First-principles data

* intermetallic Mg6Pd (space group Cmcm): r2SCAN net magnetic moment 0.00 μB/formula unit